DFT results

PdTi₂V (P4₂/mmc, #131) | r²SCAN+SOC | magnetic anisotropy constant K: -0.26 MJ/m³ | magnetocrystalline energy: -0.10 meV per magnetic atom
Ca2NiTiO6 (R-3) | r²SCAN+U | nickel 3d occupation number per atom: 7.9 | occupied Ni 3d band center relative to the valence band maximum: -3.99 eV | titanium 3d occupation number per atom: 2.0 | occupied Ti 3d band center relative to the valence band maximum: -3.24 eV | oxygen 2p occupation number per atom: 5.1 | occupied O 2p band center relative to the valence band maximum: -2.21 eV
In(NO₃)₃ (indium trinitrate) (Cc, #9), O-site vacancy (V_O), 4a site at (0.52, 0.47, 0.71) | r²SCAN with HSE06 band edges (remark: further charges may be stable) | unpaired-spin count for q = +1: 1 | unpaired-spin count for q = 0: 0.00
CaRuPdSi2 (I-4m2) | DFT (r2SCAN) | ω_p: 4.38 eV | root-mean-square Fermi velocity: 6.42 ×10⁵ m/s | electrical resistivity times electron MFP: 16.7 ×10⁻¹⁶ Ω m² | minimum plasma energy ħω_p: 4.08 eV | ħω_p (max): 4.92 eV | figure of merit ρλ along the optimal transport axis: 14.1 ×10⁻¹⁶ Ω m²
KNiPuSe₃ (P2₁/m, #11) | r²SCAN+rVV10 | nearest-neighbour Ni–Se distance: 2.37 Å | nearest-neighbour Pu–Se distance: 2.83 Å | nearest-neighbour K–Se distance: 3.29 Å
Ba₂GaGe₃Pt₄ (P-4m2, #115) | DFT (r2SCAN) | DOS at E_F with SOC: 0.61 per eV per atom
MAX-phase Ti₂AlN(0001) on top of cubic CoSi₂(110), fit 3 | r²SCAN+rVV10 | interface separation energy: 4.91 J/m^2 | smallest cross-interface atomic separation: 2.29 Å | contact potential: -0.105 eV
AgSe₄ (P2₁/c, #14) | r²SCAN+rVV10 | T_vis of a 10 nm film: 42 % | spectral width of the hyperbolic regime: 0.00 eV | mean interband ε″ (800–2500 nm): 25
Y2Hf2N3 (C2/m), (010) surface, 5.0 Å film | HISS | E_vac − E_F: 2.95 eV
Cu₂GaS₄Sc (I-4, #82) | DFT-PBEsol | static dielectric constant κ: 11.5
ordered Mg₀.₇₅Zn₀.₂₅Au (P4/mmm, #123) | DFT (r2SCAN) | volume: 17.0 Å^3/atom
AlPtTb (Pnma, #62) | DFT (r2SCAN) | Bader volume averaged over Tb sites: 16.7 Å^3 | Bader volume averaged over Pt sites: 32.9 Å^3 | Bader volume averaged over Al sites: 9.4 Å^3